Simulation summary

HSE06 predicts that interstitial phosphorus (P_i) diffusion in zinc-blende BAs (-1 charge state) has a migration barrier for 3D diffusion of 1.66 eV. HSE06 gives interstitial palladium (Pd_i) diffusion in AlN (neutral) (remark: this method missed its lab check) an activation energy for migration in the (0 0 1) plane of 1.09 eV. r2SCAN predicts that interstitial potassium (K_i) diffusion in monoclinic ZrO2 (+1 charge state) (remark: this method missed its lab check) has an activation energy for migration along [0 1 0] of 2.07 eV. r2SCAN on a learned potential's paths predicts that F migration by the vacancy mechanism in orthorhombic YF3 (Pnma) (charge: -1, path: the easiest) has a diffusion energy barrier of 0.17 eV. HSE06 gives interstitial aluminum (Al_i) diffusion in rutile SnO2 (+3 charge state) (remark: this method missed its lab check) an activation energy for migration along [0 0 1] of 0.20 eV. HSE06 predicts that the nitrogen–vacancy pair moving on the oxygen sublattice in α-quartz GeO2 (+1 charge state) (remark: r2SCAN's barrier changed by -0.34 eV from the smaller supercell to the larger, so it may not be converged in the cell's size; In r2SCAN a form with the empty site further from the guest, or the host further rearranged, lies up to 1.4 eV below the lowest compact form; The r2SCAN search in 243 sites also met a path whose top is at only about 2.0 eV; this method missed its lab check) has an activation energy for 3D migration of 2.96 eV. RPA+ on HSE06's orbitals predicts that interstitial boron (B_i) diffusion in wurtzite BeO (-1 charge state) (remark: this method missed its lab check) has an activation energy for migration in the (0 0 1) plane of 1.03 eV. HSE06 on a learned potential's paths predicts that Al migration by the interstitial mechanism in luzonite Ga3AlAs4 (P-43m) (charge: 3, path: the easiest) has a diffusion energy barrier of 0.99 eV.